We ran DFT-LDA on ordered BaI₀.₂₅Cl₁.₇₅ (Pm) and found that its unit-cell volume (12 atoms) is 338.4 Å³.
When Sc2Ga (I4/mmm) is calculated with DFT (PBEsol), the conventional cell volume (Z = 2) is 120.8 Å³ and the volume per atom is 20.13 Å³.
When Ba₂HFI₂ (P4̄m2) is calculated with optB88-vdW, the unit-cell volume is 173.4 Å³, the number of atoms in the cell is 6 and the volume per atom is 28.90 Å³.
When CaMg2La (Fm-3m) is calculated with DFT (PBEsol), the unit cell volume is 480.9 Å³ and the number of formula units Z is 4.
When BePH (P4/nmm) is calculated with DFT (r2SCAN), the volume of the unit cell is 80.58 Å³ and the number of formula units Z is 2.
We ran r²SCAN+D4 on Pt₂SeI₂ (I4̄m2) and found that its volume of the conventional unit cell (10 atoms) is 282.6 Å³.
When YPt2Pd3 (R-3m) is calculated with PET-OMAD-S (machine-learned potential), the conventional cell volume (hexagonal axes) is 575.5 Å³ and the number of formula units Z is 6.
When C₃H₃ClN₂O₃ (P2₁/m) is calculated with r²SCAN+D3(BJ), the volume of the unit cell (Z = 2) is 269.5 Å³.
We ran MACE-MPA-0 (machine-learned potential) on strontium selenate (Cmcm) and found that its unit-cell volume is 396.3 Å³ and its number of formula units Z is 4.
When Sb2Se3 (Pnma) is calculated with HSE06+D3, the cell volume (Z = 4) is 513.0 Å³.
When tantalum vanadium rhodium antimonide (Ta₅VRhSb) (Pmm2) is calculated with DFT (r2SCAN), the conventional cell volume (8 atoms) is 138.0 Å³.
We ran MACE-MPA-0+D3(BJ) (machine-learned potential) on KH₂OCl (Cmcm) and found that its volume of the conventional unit cell (40 atoms) is 726.8 Å³.
When Cd₃Sn₂Se₂Te₃ (R3̄m) is calculated with PET-OMat-S (machine-learned potential), the unit cell volume (hexagonal axes) is 844.6 Å³, the number of atoms in the cell is 30 and the volume per atom is 28.15 Å³.
When Ga₂In₃As₄Sb (R3m) is calculated with DFT (PBEsol), the unit cell volume (hexagonal axes) is 815.2 Å³ and the number of formula units Z is 3.
When SnTiCaBaO₆ (F4̄3m) is calculated with hybrid DFT (HSE06), the conventional cell volume (Z = 4) is 508.7 Å³.
We ran rev-vdW-DF2 on matlockite-type strontium chloride fluoride and found that its volume of the unit cell (6 atoms) is 118.0 Å³.
When sodium magnesium silicide (Na₂MgSi) (P6₃/mmc) is calculated with DFT (r2SCAN), the cell volume V (8 atoms) is 188.2 Å³.
When B₇NP₆ (I4̄m2) is calculated with DFT (r2SCAN), the conventional cell volume is 302.1 Å³ and the number of formula units Z is 2.
We ran MS-PBEl on intermetallic Ti₂AgAl₃ (P3m1) and found that its unit cell volume (Z = 1) is 101.5 Å³.
We ran optB88-vdW on intermetallic Al₂Y (I4/mmm) and found that its unit cell volume is 128.0 Å³ and its number of atoms in the cell is 6.
We ran DFT (PBEsol) on Y₈C₂SeS₃ (C2/m) and found that its unit-cell volume is 628.2 Å³ and its number of formula units Z is 2.
When SnHfS₂Se₂ (P3m1) is calculated with DFT-LDA, the unit cell volume is 137.2 Å³ and the number of atoms in the cell is 6.
We ran MACE-MPA-0 (machine-learned potential) on Na2CdCl4 (C2/m) and found that its unit cell volume (Z = 2) is 350.3 Å³ and its volume per atom is 25.02 Å³.
We ran DFT (PBEsol) on intermetallic AuCuCd₄Sn₄ (C2) and found that its cell volume is 456.2 Å³ and its number of atoms in the cell is 20.
When intermetallic ZrRh₆Au₂ (Immm) is calculated with SOGGA, the volume of the conventional unit cell (18 atoms) is 264.9 Å³.
We ran PET-OMAD-S (machine-learned potential) on TaNbAsBi (Pc) and found that its unit cell volume (8 atoms) is 158.5 Å³ and its volume per atom is 19.81 Å³.
When MgSrOTe (Cmcm) is calculated with SevenNet-l3i5 (machine-learned potential), the unit cell volume is 376.8 Å³ and the number of atoms in the cell is 16.
We ran DFT (r2SCAN) on magnesium selenide (MgSe₂) (Pnnm) and found that its cell volume (6 atoms) is 139.3 Å³ and its volume per atom is 23.22 Å³.
We ran DFT (r2SCAN) on vanadium tin germanide (V₁₂Sn₃Ge) (Pmmm) and found that its conventional cell volume is 238.1 Å³, its number of formula units Z is 1 and its volume per atom is 14.88 Å³.
When intermetallic CrPb (P2₁) is calculated with DFT (r2SCAN), the unit cell volume (Z = 4) is 180.3 Å³.
When CoK₂O₂F (P3̄m1) is calculated with DFT (PBEsol), the unit-cell volume (6 atoms) is 74.38 Å³.
We ran DFT (PBE) on alpha-calcium difluoride and found that its cell volume V is 167.3 Å³, its number of atoms in the cell is 12 and its volume per atom is 13.94 Å³.